Computed values

crystal  symmetry  theory  magnetic moment [μB/formula unit]
Hf₆CsTe₂Se₂  P4̄m2  r2SCAN+rVV10  0.00